Simulation summary

1. Zn₄Sb₂Te₃ (space group I4₁/amd): r²SCAN+rVV10 density 5.69 g/cm³, energy above competing phases 15 meV/atom, cohesive energy 2.56 eV/atom
2. AcPt3 (space group Pm-3m): DFT (r2SCAN) formation energy -0.75 eV per atom